Formula	Space group	System	Method	Remark	Formation enthalpy [eV/atom]
Pt2Al1.5In1.5	P-3m1	random alloy	DFT-r2SCAN	-	-0.79
CuGe2As3	Imm2	-	DFT-r2SCAN	-	-0.06
Ga2YSb	P4/mmm	-	SevenNet-l3i5 (machine-learned potential)	-	-0.49
CuHgScTe3	Cm	-	DFT-r2SCAN	-	-0.57
Cu3BiTe4	P-43m	-	DFT-PBEsol	-	-0.02
AgPtZrMg	F-43m	-	DFT-HSE06	-	-0.63
SnCu6Sr2	C2/m	-	PET-OMat-S (machine-learned potential)	-	-0.10
MgScAlO4	Imma	-	DFT-r2SCAN	-	-3.40
Co2In2Si3	R-3m	-	DFT-r2SCAN	-	-0.14
OsCuF7	Imma	-	DFT-r2SCAN	-	-1.93
SnNi5Si	P4/mmm	-	DFT-r2SCAN	-	-0.27
Hf0.875Sn0.125O2	P21/c	random alloy	DFT-r2SCAN	-	-3.54
Zr2MnIr2RhAl2	P-4m2	-	DFT (LDA)	doubtful: it includes the strain energy of another functional's geometry	-0.78
K2Ag2ThS4	C2/m	-	r2SCAN+rVV10	-	-1.37
WHfTiC3	Imm2	-	PET-OMAD-S (machine-learned potential)	-	-0.67
Nb3Cr	P63/mmc	-	DFT-r2SCAN	-	0.20
Sr6PN2Cl3	C2/m	-	r2SCAN+rVV10	-	-1.79
Zr4HfN5	I4/mmm	-	AM05	doubtful: it includes the strain energy of another functional's geometry	-1.84
Ga3AlN4	Pm	-	DFT-r2SCAN	-	-0.89
ZnVTi4	C2/m	-	DFT-r2SCAN	-	-0.08
NiP2O6	C2/m	-	DFT-PBEsol	-	-1.75
ZnCsSb	P-6m2	-	LAK	-	-0.53
In3Pd4Sc2	P-3m1	-	DFT-r2SCAN	-	-0.75
Zn2AgCa2	C2/c	-	DFT-r2SCAN	-	-0.27